DFT results

With MS0, we obtain for Pd2Te (P63/mmc) a cell volume V of 113.3 Å³ and a number of atoms in the cell of 6.